Simulation summary

Calculations on non-crystalline silicon zirconium aluminum oxynitride (Si$_{0.79}$Zr$_{0.16}$Al$_{0.05}$O$_{0.867}$N$_{0.739}$) with r2SCAN+rVV10 (remark: a learned potential made the glass; this method failed its lab check; its conductivities tend to be low) yield a Allen-Feldman thermal conductivity at 300 K of 0.990 W/(m K) and a thermal diffusivity at 300 K of 0.491 mm²/s.

Calculations on non-crystalline CH (atomic ratio C:H = 93:7, 2.508 g/cm3) with r2SCAN+rVV10 (remark: a learned potential made the glass; this method failed its lab check; its conductivities tend to be low) yield a Allen-Feldman thermal conductivity at 300 K of 1.84 W/(m K) and a thermal diffusivity at 300 K of 0.970 mm²/s.

With r2SCAN+rVV10, we obtain for amorphous Al48Zr31La21 oxide (remark: a learned potential made the glass; this method failed its lab check; its conductivities tend to be low) a Allen-Feldman thermal conductivity at 300 K of 0.912 W/(m K) and a thermal diffusivity at 300 K of 0.391 mm²/s.

Calculations on non-crystalline indium gallium oxide (In$_{0.95}$Ga$_{0.05}$O$_{1.5}$) with r2SCAN+rVV10 (remark: a learned potential made the glass; this method failed its lab check; its conductivities tend to be low) yield a Allen-Feldman thermal conductivity at 300 K of 0.770 W/(m K) and a thermal diffusivity at 300 K of 0.315 mm²/s.